First-principles data

With r²SCAN+rVV10, we obtain for ZrSn2 (Fddd, no. 70) a magnetic moment per formula unit of 0.00 μB.

Calculations on MgCeSn (I4/mmm) with LDA (remark: another spin order may be lower) yield a magnetic moment per formula unit of 0.80 μB.

Calculations on YbThNi2Sn (Imm2, no. 44) with r2SCAN yield a magnetic moment per formula unit of 0.00 μB.

Calculations on CuZnCoFeS4 (I-4, no. 82) with r²SCAN+rVV10 yield a magnetic moment per formula unit of 2.0 μB.